Calculated properties

1. monoclinic PbIn2PaCl8 (P2/m): r2SCAN+rVV10 total magnetic moment per atom 0.08 μ_B/atom
2. rhombohedral BaSO3 (R3m): DFT (r2SCAN) total magnetic moment per atom 0.00 μ_B/atom
3. monoclinic CaLaCrSnO6 (Pc): r2SCAN+U total magnetic moment per atom 0.30 μ_B/atom
4. triclinic FeNbF6 (P-1): r2SCAN+U total magnetic moment per atom 0.38 μ_B/atom